compound, space group, theory, remark, result
CuGe2P3, Cc, r2SCAN meta-GGA, -, cell volume V (24 atoms) 458.6 Å³
W2TiMoSe8, Pmm2, rev-vdW-DF2, -, cell volume 255.2 Å³; number of atoms in the cell 12
Ni, I4/mmm, DFT (PBEsol), -, cell volume V 20.74 Å³; number of atoms in the cell 2
CrRuSbO7, C2, r2SCAN+U+rVV10, -, cell volume 421.2 Å³; number of atoms in the cell 40; volume per atom 10.53 Å³
Ti3Co3GeSi2, P-62m, PET-OMat-S (machine-learned potential), -, unit cell volume 119.5 Å³; number of formula units Z 1
Zr2TiTe6, R-3, BEEF-vdW, -, "volume of the conventional unit cell (hexagonal axes, 27 atoms) 836.9 Å³; volume per atom 31.00 Å³"
Pb2PdCl6, P21/c, DFT (PBEsol), doubtful: it relaxed to a cell whose proportions differ from the given one's by over 8%, cell volume (18 atoms) 450.6 Å³
ZrNbRu2Co2, Imm2, r2SCAN+rVV10, -, cell volume 171.4 Å³; number of formula units Z 2
Al2Ge2O7, C2/c, r2SCAN+rVV10, -, volume of the conventional unit cell 499.0 Å³; number of formula units Z 4; volume per atom 11.34 Å³
Li4MgN2, R-3m, r2SCAN meta-GGA, -, cell volume V (hexagonal axes) 389.8 Å³; number of formula units Z 6; volume per atom 9.280 Å³
Y4GaAlN6, C2/m, r2SCAN meta-GGA, -, unit cell volume (24 atoms) 310.1 Å³
NaAuF4, P4/mmm, SG4, -, cell volume V 114.4 Å³; number of formula units Z 1
RaIn2Br6, R3, HSE06+D3(BJ), -, unit cell volume (hexagonal axes) 1017 Å³; number of formula units Z 3
sodium tetrathiophosphate (Na3PS4), Pmn21, MACE-MPA-0 (machine-learned potential), -, unit-cell volume (Z = 2) 422.5 Å³; volume per atom 26.41 Å³
caesium lead triiodide (CsPbI3), Pm-3m, MACE-MPA-0 (machine-learned potential), -, unit cell volume 263.4 Å³; number of formula units Z 1
Mg5Y, Cmmm, HSE06 hybrid DFT, -, unit cell volume 295.2 Å³; number of atoms in the cell 12
rutile rhodium(IV) oxide, -, SevenNet-l3i5 (machine-learned potential), -, cell volume 65.07 Å³; number of atoms in the cell 6
SnGeSeS, P21/m, r2SCAN+rVV10, -, conventional cell volume 193.7 Å³; number of formula units Z 2
In3Al2BP6, P3m1, r2SCAN meta-GGA, -, unit cell volume (12 atoms) 259.3 Å³
Ag2MnO3, C2/m, DFT (PBE), -, cell volume V 308.6 Å³; number of formula units Z 4; volume per atom 12.86 Å³
trisodium orthovanadate (Na3VO4), Pmn21, DFT (PBE), -, cell volume 245.4 Å³; number of formula units Z 2
Mo4Fe3, P6/mmm, r2SCAN meta-GGA, -, volume of the unit cell (7 atoms) 96.39 Å³
Sc2Th2O7, Fd-3m, r2SCAN meta-GGA, -, unit cell volume 1193 Å³; number of formula units Z 8
Ti2P2O9, P21/c, HSE06 hybrid DFT, -, cell volume 806.7 Å³; number of atoms in the cell 52
ScTaBi2Cl2, P2/m, r2SCAN+D3(BJ), -, unit-cell volume (Z = 1) 151.1 Å³; volume per atom 25.18 Å³
LaVGe3, P63/mmc, r2SCAN meta-GGA, -, conventional cell volume 197.3 Å³; number of atoms in the cell 10; volume per atom 19.73 Å³
rhombohedral tetraboron carbide, -, r2SCAN meta-GGA, -, "cell volume (hexagonal axes, Z = 9) 331.6 Å³"
La4In3, R-3, HISS, -, cell volume V (hexagonal axes) 1340 Å³; number of formula units Z 6
Li2CdSnS4, Pmn21, r2SCAN meta-GGA, -, unit-cell volume (16 atoms) 365.4 Å³; volume per atom 22.84 Å³
Hg2Mg3S4Se, R3m, PET-MAD-S 1.6 (machine-learned potential), -, unit-cell volume (hexagonal axes) 742.3 Å³; number of formula units Z 3; volume per atom 24.74 Å³
lithium aluminium oxide (LiAlO2), P41212, vdW-DF2, -, cell volume V (16 atoms) 174.9 Å³
SrAlInSnO6, R3, MACE-MPA-0 (machine-learned potential), -, volume of the conventional unit cell (hexagonal axes) 379.0 Å³; number of formula units Z 3; volume per atom 12.63 Å³